Calculated properties

Compound	Space group	System	Method	Heat-carrier mean free path (median) [nm]	Median speed of heat-carrying phonons [km s⁻¹]	Median relaxation time of heat-carrying phonons [ps]
cubic barium metastannate	Pm-3m, no. 221	temperature: 600 K	DFT-r2SCAN	6.7	3.3	2.9